1. tetragonal copper zinc tin selenide CuZn<sub>2</sub>SnSe<sub>4</sub> (I-42m): r2SCAN+rVV10 theoretical band gap 0.00 eV
2. La2YMgC (P4/mmm): DFT (r2SCAN) states at the Fermi level 0.87 per eV per atom
3. ZrTa4Ru5 (P4/mmm): DFT (r2SCAN) cohesive energy with spin-orbit coupling 7.05 eV/atom
4. orthorhombic intermetallic V<sub>12</sub>CrGa<sub>3</sub> (Pmmm): r2SCAN + spin-orbit coupling orbital moments (spins along c, Cr) -0.016 μB
5. hexagonal intermetallic Mg<sub>3</sub>Au<sub>2</sub>Ag<sub>3</sub> (P-62m): SevenNet-0 (machine-learned potential) lowest optical phonon at the zone centre (negative if imaginary) 46.45 cm⁻¹
6. tetragonal intermetallic BaMg<sub>6</sub>Tl<sub>2</sub> (P4/mmm): DFT (r2SCAN) states at Fermi level with spin-orbit coupling 0.36 per eV per atom
7. hexagonal Ni<sub>3</sub>N(0001)/cubic CdS(111)A stack: r2SCAN+rVV10 (remark: this method failed a lab check: work of separation) work of separation 2.03 J/m²
8. orthorhombic Lu<sub>2</sub>Mo<sub>3</sub>O<sub>12</sub>, Mg incorporated on the Lu sublattice (MgLu): hybrid DFT (HSE06) transition level above valence band (+1/-1) 1.16 eV, transition level below conduction band (+1/-1) 4.33 eV
9. orthorhombic Y<sub>4</sub>SbSe<sub>2</sub> (Cmcm): r2SCAN+rVV10 energy of formation -1.56 eV/atom
10. monoclinic Al<sub>2</sub>O<sub>3</sub>(100)/orthorhombic SrBi<sub>2</sub>Ta<sub>2</sub>O<sub>9</sub>(100) stack: r2SCAN+rVV10 shortest distance across 1.91 Å, interface dipole -0.29 eV
11. monoclinic sodium zirconium vanadium sulfide Na<sub>3</sub>ZrV<sub>2</sub>S<sub>6</sub> (C2/m): DFT (r2SCAN) mean spins with what they induce (V) 2.5 μB
12. tetragonal barium titanium selenide Ba<sub>2</sub>TiSe<sub>4</sub> (1 0 0) (I4/mmm), slab thickness = 4.9 Å: DFT (r2SCAN) mean distance to the nearest neighbour 2.699 Å, distance between the film's outermost nuclei 3.693 Å, shortest distance between two atoms 2.409 Å
13. BeAu/Ge(001): DFT (r2SCAN) interface energy 0.81 J/m²
14. monoclinic Al<sub>2</sub>Ge<sub>2</sub>O<sub>7</sub> (C2/m): DFT (r2SCAN) nearest neighbours (Ge–O) 1.69 Å, nearest neighbours (Al–O) 1.87 Å
15. HfZr2SeS5 (Cm): rVV10 energy of formation -1.63 eV/atom
16. monoclinic rubidium tungsten oxide Rb<sub>2</sub>WO<sub>4</sub> (C2/m): DFT (r2SCAN) rms displacement along one axis at 0 K (Rb) 0.053 Å, rms displacement along one axis at 0 K (W) 0.037 Å, rms displacement along one axis at 0 K (O) 0.073 Å